## Pt$_4$GeSe$_5$ in R$\bar{3}$m
r2SCAN meta-GGA results
unit-cell volume (hexagonal axes, 30 atoms): 557.6 Å³

## Fe2PdPtNi4 in Pmm2
EAM (force field) results
unit-cell volume: 95.23 Å³
number of formula units Z: 1

## MgCdHfO4 in Imma
DFT (PBEsol) results
unit-cell volume: 356.2 Å³
number of atoms in the cell: 28

## PbC$_2$N$_2$S$_2$ in P$\bar{1}$
rVV10 results
unit-cell volume: 267.8 Å³
number of formula units Z: 2

## VRh in P2/m
HISS results
unit-cell volume: 78.81 Å³
number of formula units Z: 3
volume per atom: 13.13 Å³

## CoTaNb$_2$O$_5$ in Amm2
r²SCAN+U results
unit-cell volume: 215.3 Å³
number of formula units Z: 2

## Rb$_3$CeAc$_2$Te$_6$ in C2/m
r²SCAN+rVV10 results
unit-cell volume (24 atoms): 1005 Å³
volume per atom: 41.88 Å³

## W$_2$VMoC$_4$ in R3m
DFT (PBEsol) results
unit-cell volume (hexagonal axes, Z = 3): 237.0 Å³

## HoTe3 in Cmcm
r²SCAN+D4 results
unit-cell volume (Z = 4): 477.1 Å³
volume per atom: 29.82 Å³

## Sb$_2$Te$_2$S in R$\bar{3}$m
rev-vdW-DF2 results
unit-cell volume (hexagonal axes, 15 atoms): 447.6 Å³

## KAgZn$_2$As$_2$Se$_6$ in I222
r2SCAN meta-GGA results
unit-cell volume: 1257 Å³
number of formula units Z: 4

## Sc2MnFeSi2 in Pmc21
r2SCAN meta-GGA results
unit-cell volume (Z = 2): 192.4 Å³